Computed values

r²SCAN with HSE06 band edges predicts that a vacant O site in lithium niobite in R3m (site 3a at 0 0 0.59, in the growth that favours it most) has a charge-state 0 formation energy (EF at the VB maximum) of 1.07 eV, a charge-state -1 formation energy (EF at the VB maximum) of 2.72 eV and a charge-state -2 formation energy (EF at the VB maximum) of 4.84 eV.